crystal  space group  system  functional  remark  result
Ag1 Ca2 Pd3  P6₃/mmc, No. 194  -  r2SCAN meta-GGA  -  Im ε_inter at ħω = 3 eV 10; Im ε_inter at ħω = 5 eV 4.2
O1 Se1 Yb1  P4/nmm, No. 129  -  HSE06 hybrid DFT  -  max abs(m) in Yb atomic spheres 0.82 μ_B
C3 Hf2 Mo1  P3̄m1, No. 164  -  r2SCAN meta-GGA  -  free-carrier plasma frequency 3.10 eV; rms Fermi velocity ⟨v_F²⟩^(1/2) 4.48 ×10⁵ m/s; ρλ 24.8 ×10⁻¹⁶ Ω m²; smallest intraband plasma frequency 2.98 eV; maximum plasma energy ħω_p 3.15 eV; ρλ along the most favorable axis 23.0 ×10⁻¹⁶ Ω m²
Hg8Se3Te5  P3m1  -  r2SCAN meta-GGA  -  lowest zone-center optical phonon frequency (negative if imaginary) 11.70 cm^-1
Bi1 In1 O2  P6₃/mmc, No. 194  -  HSE06 with spin-orbit coupling  -  HSE06 energy gap without minus with spin-orbit interaction 0.00 eV
C₁₅H₁₇N₅S₂  P1̄, No. 2  -  r²SCAN+rVV10  -  average C Bader charge 0.26 e; average H Bader charge 0.08 e; average N Bader charge -1.10 e; average S Bader charge 0.13 e
Na1 O5 Pb1 Ta1  C2/c, No. 15  -  r²SCAN shifted to the HSE06 gap  -  calculated absorption onset energy minus bandgap 0.32 eV; direct absorption onset at α = 10 μm⁻¹ 3.51 eV; direct optical absorption coefficient α at λ = 589 nm 0.00 per μm; ideal solar conversion efficiency of a 0.5 micron thick PV cell without phonon-assisted absorption 5.4 %
Ca2 F1 N1  I4₁/amd, No. 141  -  r2SCAN meta-GGA  -  energy above hull (E_hull) 0.0 meV per atom; cohesive energy (E_coh) 4.72 eV atom⁻¹; calculated density 3.07 g/cm^3
Bi2 S1 Sb2 Te5  -  neutral Bi monovacancy (next to 2 S and 4 Te) in a sheet, 20-atom supercell  r2SCAN meta-GGA  doubtful: the moment doesn't fit the electron count, so bands are partly filled on this k-mesh  net spin magnetization integrated over the cell 0.778 μ_B; maximum local spin moment 0.097 μ_B
Hf3 Ru2 Ti1  Amm2, No. 38  -  DFT (PBEsol)  -  enthalpy of formation -0.4 eV atom⁻¹
Pb0.255Ba0.745S  Fm-3m  random alloy  r²SCAN+rVV10  -  enthalpy of formation -2.0 eV atom⁻¹
La5 Sn3 Zn1  P6₃/mcm, No. 193  -  r2SCAN meta-GGA  -  Zn-site Vzz -3.83 ×10²¹ V/m²; Zn-site field-gradient asymmetry parameter 0.00; magnitude of the Zn quadrupole coupling constant 11.3 MHz; frequency of the uppermost Zn NQR line 3.39 MHz; Sn-site Vzz -6.78 ×10²¹ V/m²; Sn-site field-gradient asymmetry parameter 0.66